Q: What does DFT (r2SCAN) give for F4InLi (I4_1/a, no. 88)?
A: The formation energy is -2.95 eV per atom.

Task: estimate the DFT (r2SCAN) result for Ru6SnTa5 (P2/m, no. 10).
Answer: states at the Fermi level per eV per atom of its element (Ta 5d) 0.64, states at the Fermi level per eV per atom of its element (Ru 4d) 0.42, states at the Fermi level per eV per atom of its element (Sn 5s) 0.014 and states at the Fermi level per eV per atom of its element (Sn 5p) 0.15